Simulation summary

With r2SCAN+U, we obtain for Fe13Ti7O30 (space group P1, no. 1) a cell volume V (50 atoms) of 522.5 Å³.
With PET-OMAD-S+D3(BJ) (machine-learned potential), we obtain for In2GaAlS6 (space group R3, no. 146) a cell volume V (hexagonal axes) of 570.9 Å³ and a number of formula units Z of 3.
With PBEsol, we obtain for Li2TiN2 (space group P-3m1, no. 164) a cell volume V (Z = 1) of 43.26 Å³.
With PBEsol, we obtain for HfSi4C5 (space group P3m1, no. 156) a cell volume V of 113.4 Å³ and a number of formula units Z of 1.
With PBEsol, we obtain for HfSnO4 (space group P2_1/m, no. 11) a cell volume V (Z = 2) of 138.9 Å³.
Calculations on Ca7Fe2O10 (space group R-3m, no. 166) with r2SCAN yield a cell volume V (hexagonal axes) of 755.2 Å³ and a number of atoms in the cell of 57.
Calculations on CrB-type yttrium monosilicide (space group Cmcm, no. 63) with r2SCAN yield a cell volume V of 173.8 Å³, a number of formula units Z of 4 and a volume per atom of 21.73 Å³.
With rSCAN, we obtain for TiGeSi2O8 (space group Immm, no. 71) a cell volume V (24 atoms) of 211.6 Å³ and a volume per atom of 8.817 Å³.